First-principles data

Q: What does PBE give for Hf4ZrC4N [#160]?
A: The unit cell volume (hexagonal axes, 30 atoms) is 374.8 Å³ and the volume per atom is 12.49 Å³.

Task: estimate the HSE06 result for Cd4PbS5 [#139].
Answer: unit cell volume (20 atoms) 432.0 Å³ and volume per atom 21.60 Å³

Q: What does PBEsol give for Ca2Y2CSb2 [#187]?
A: The unit cell volume is 197.3 Å³ and the number of formula units Z is 1.

Task: estimate the AM05 result for K2NiF4-type dibarium stannate.
Answer: unit cell volume (Z = 2) 228.6 Å³

Q: What does r2SCAN+rVV10 give for Cs2Te2 [Cmce]?
A: The unit cell volume (32 atoms) is 1463 Å³ and the volume per atom is 45.71 Å³.

Task: estimate the r²SCAN result for Ga4Se3Te3 [#8].
Answer: unit cell volume 581.2 Å³ and number of formula units Z 2

Task: estimate the r²SCAN result for Sc3AlN4 [#12].
Answer: unit cell volume 342.2 Å³ and number of formula units Z 4

Q: What does EAM (force field) give for CoAlNi [P3m1] (remark: doubtful: it relaxed to a cell whose proportions differ from the given one's by over 8%)?
A: The unit cell volume (Z = 1) is 37.81 Å³.

Q: What does PBEsol give for Ti7Sn4 [R-3m]?
A: The unit cell volume (hexagonal axes, 33 atoms) is 607.4 Å³.

Q: What does r²SCAN give for NaRu3O8 [#164]?
A: The unit cell volume is 149.9 Å³, the number of formula units Z is 1 and the volume per atom is 12.49 Å³.

Task: estimate the r²SCAN result for Mn6SiBC2 [#12].
Answer: unit cell volume 409.2 Å³ and number of atoms in the cell 40

Task: estimate the r²SCAN result for Zr5Al3O [#193].
Answer: unit cell volume (18 atoms) 329.4 Å³